DFT results

At the harmonic phonons in HSE06 (as a correction to r2SCAN's) level, LiLuO2 (I41/amd) (element: Li) shows a HSE06 ratio of the top to the bottom of the first phonon gap (1 if gapless) of 1.00, an E_ZPE from HSE06 phonons of 55.0 meV/atom, a lattice vibrational entropy at 298 K from HSE06 harmonic phonons of 94.0 J/(mol K), a heat capacity at 298 K in the harmonic approximation (HSE06) of 82.0 J/(mol K), an average vibrational frequency of Li (HSE06) of 272 cm^-1 and a HSE06 mean force constant of Li of 35 N/m. At the harmonic phonons in HSE06 (as a correction to r2SCAN's) level, Ba₂GaNbO₆ (Fm3̄m, no. 225) shows a HSE06 ratio of the top to the bottom of the first phonon gap (1 if gapless) of 1.23, an E_ZPE from HSE06 phonons of 57.6 meV/atom, a lattice vibrational entropy at 298 K from HSE06 harmonic phonons of 220 J/(mol K) and a heat capacity at 298 K in the harmonic approximation (HSE06) of 203 J/(mol K). At the harmonic phonons in HSE06 (as a correction to r2SCAN's) level, Li₈MgNp₂O₁₂ (P1̄, no. 2) (element: Np) shows a HSE06 ratio of the top to the bottom of the first phonon gap (1 if gapless) of 1.03, an E_ZPE from HSE06 phonons of 66.0 meV/atom, a lattice vibrational entropy at 298 K from HSE06 harmonic phonons of 419 J/(mol K), a heat capacity at 298 K in the harmonic approximation (HSE06) of 444 J/(mol K), an average vibrational frequency of Np (HSE06) of 185 cm^-1 and a HSE06 mean force constant of Np of 977 N/m.